1. ScTiNi₆ intermetallic (P4/mmm): GGA-PBEsol cell volume 93.56 Å³, number of atoms in the cell 8
2. double perovskite MnCuLa₂O₆: r²SCAN unit cell volume 234.6 Å³, number of atoms in the cell 20
3. CuMg₂InS₄ (copper magnesium indium sulfide) (I-42m): r²SCAN cell volume (16 atoms) 351.0 Å³, volume per atom 21.94 Å³
4. CdMn2O4 (I41/a): r²SCAN+U volume of the conventional unit cell (28 atoms) 334.9 Å³